DFT results

| crystal | space group | method | result |
|---|---|---|---|
| CoK$_{4}$O$_{8}$P$_{2}$ | C2/m, monoclinic | r²SCAN+U shifted to the HSE06 gap | zero-frequency electronic refractive index 1.60; high-frequency dielectric constant 2.57; optical constant n at 589 nm 1.62; long-wavelength birefringence 0.039; Δn(589 nm) 0.042; V$_{d}$ 67 |
| Ba2HoInS5 | Cmc21 | r²SCAN+rVV10 shifted to the HSE06 gap | zero-frequency electronic refractive index 2.31; high-frequency dielectric constant 5.35; optical constant n at 589 nm 2.43; long-wavelength birefringence 0.041; Δn(589 nm) 0.052; photon energy at which the direct absorption coefficient reaches 1 μm⁻¹ 2.84 eV |